Calculated properties

r2SCAN+rVV10 gives YSbSe (#129) a ΔHf of -1.55 eV atom⁻¹.
r2SCAN gives Ir2TiSi (#194) a ΔHf of -0.83 eV atom⁻¹.
PBEsol gives HfTaCN (P4/mmm) a ΔHf of -1.15 eV atom⁻¹.
r2SCAN+rVV10 gives KBaScH6 (#216) a ΔHf of -0.43 eV atom⁻¹.
r2SCAN+rVV10 gives montroydite (mercury monoxide) a ΔHf of -0.45 eV atom⁻¹. As measured, HgO (Pnma) has a formation enthalpy of -21.71 kcal/mol (montroydite, red form).
r2SCAN gives Mg3Br5F (P31m) a ΔHf of -2.00 eV atom⁻¹.
r2SCAN gives Na2GeSe2 (#11) a ΔHf of -0.91 eV atom⁻¹.
PBE predicts that ordered CoSb0.5As1.5 (#2) has a ΔHf of -0.27 eV atom⁻¹.
r2SCAN predicts that divanadium pentoxide (#4) has a ΔHf of -2.42 eV atom⁻¹. As measured, V2O5 (Pmmn) has a formation enthalpy of -1559 kJ/mol, or -2.309 eV/atom (298 K).
r2SCAN+U gives vanadium trifluoride (#167) a ΔHf of -3.19 eV atom⁻¹. Experiment gives VF3 (R-3c) a formation enthalpy of -1297 kJ/mol (298.15 K).
r2SCAN predicts that CuS (F-43m) has a ΔHf of -0.28 eV atom⁻¹. As measured, CuS (hexagonal, P63/mmc) has a formation enthalpy of -0.275 eV/atom.
r2SCAN+rVV10 gives LiB2CN (#57) a ΔHf of -0.78 eV atom⁻¹.